Computed values

Within r²SCAN, ZrMoCN (R3m) (at 12 GPa) is found to have a volume per atom of 10.9 Å3/atom.